Calculated properties

Q: What does r2SCAN+rVV10 give for C10H10FNO3S in P-1, #2?
A: The electron band mass is 12.00 m0.